Simulation summary

Within DFT (r2SCAN), Ta$_2$MnFe intermetallic (space group P4/mmm, #123) is found to have an average volume per atom of 14 Å³/atom.
Pm incorporated on the Sn sublattice in titanium tin oxide (TiSn$_9$O$_{20}$) (space group C2/m, #12) (site 4i at 0.2 0 0.2) was studied in r2SCAN with HSE06 band edges (remark: further charges may be stable), where its 300 K emission peak width (FWHM) for capture of a CBM electron by the 0 charge state equals 0.62 eV.
Within r2SCAN+rVV10, thallium calcium neptunium selenide (Tl$_3$Ca$_2$NpSe$_6$) (space group C2/m, #12) is found to have a shortest Np–Se bond length of 2.75 Å, a shortest Ca–Se bond length of 2.95 Å and a shortest Tl–Se bond length of 3.22 Å.
defect chalcopyrite Ga$_2$HgSe$_4$ was studied in DFT (r2SCAN) (remark: signs depend on the cell's orientation), where its nonlinear optical coefficient d$_{14}$ equals 52.4 pm/V and its nonlinear optical coefficient d$_{31}$ equals -11.3 pm/V.
Within r2SCAN with HSE06 band edges, N incorporated on the Se sublattice in cadmium beryllium selenide (CdBeSe$_2$) (space group Pna2$_1$, #33) (site 4a at 0.05 0.6 0.66, in the growth that favours it most) is found to have a defect formation energy E^f for a mid-gap Fermi level of 2.13 eV.
Within r2SCAN+rVV10, C$_8$H$_{11}$Cl$_2$N$_3$O$_4$ (space group P-1, #2) is found to have a mean Bader atomic volume of carbon of 7.1 Å3, a mean Bader atomic volume of hydrogen of 5.1 Å3, a mean Bader atomic volume of oxygen of 15.7 Å3, a mean Bader atomic volume of nitrogen of 15.0 Å3 and a mean Bader atomic volume of chlorine of 30.7 Å3.
Antisite Ge on the Al sublattice in Al$_4$GeO$_8$ (space group C2/m, #12) (site 4i at 0.24 0 0.64) was studied in r2SCAN with HSE06 band edges, where its luminescence band width at room temperature for capture of a hole by the defect with charge -1 equals 0.81 eV.
Within r2SCAN+SOC, n-type conduction in thallium zirconium sulfide (Tl$_2$ZrS$_3$) (space group P2$_1$/m, #11) (remark: The undoped crystal's own electrons and holes change the coefficient by 10 μV/K or more up to 10¹⁸ per cm³ at 900 K, and the second set's often at heavier doping and lower temperature too. Those values hang on the gap, and on giving electrons and holes the same relaxation time. r2SCAN usually makes a gap too narrow. HSE06 gives these bands a gap of 1.31 eV) is found to have a maximum power factor divided by relaxation time at room temperature of 15 ×10¹⁰ W/(m K² s), a maximum power factor divided by relaxation time at 600 K of 32 ×10¹⁰ W/(m K² s) and a maximum power factor divided by relaxation time at 900 K of 48 ×10¹⁰ W/(m K² s).
Within DFT (r2SCAN), LiBaGdS3 (space group Cmcm) is found to have a conduction-band density-of-states effective mass of 0.56 m0, an electron effective density of states (Nc) at room temperature of 1.1e+19 per cm³, an energy offset of the next same-spin conduction band of 0.53 eV, an effective hole mass of 1.2 m0, a density of states effective mass of holes of 2.0 m0 and a valence band effective density of states N$_v$ at room temperature of 7e+19 per cm³.
Within DFT (r2SCAN), LaYPt intermetallic (space group P4/nmm, #129) is found to have a η$_Q$(La) of 0.00, an electric field gradient V$_{zz}$ at Y of 1.85 ×10²¹ V/m² and a η$_Q$(Y) of 0.00.
CdAg$_4$Ge$_2$S$_7$ (space group Cc, #9) was studied in DFT (r2SCAN) (remark: signs depend on the cell's orientation), where its linear electrooptic coefficient r13 (ionic term) equals -1.42 pm/V, its linear electrooptic coefficient r21 (ionic term) equals 1.84 pm/V, its linear electrooptic coefficient r51 (ionic term) equals -1.26 pm/V, its linear electrooptic coefficient r33 (ionic term) equals 1.10 pm/V, its linear electrooptic coefficient r62 (ionic term) equals 0.98 pm/V and its linear electrooptic coefficient r11 (ionic term) equals 0.98 pm/V.
Within r2SCAN with HSE06 band edges, Mg on Ga's site in InGaO3 (space group R-3) (in the growth that favours it most) (remark: further charges may be stable) is found to have a formation energy (charge +1, Fermi level at VBM) of 2.53 eV, a formation energy (charge 0, Fermi level at VBM) of 2.23 eV and a formation energy (charge -1, Fermi level at VBM) of 3.20 eV.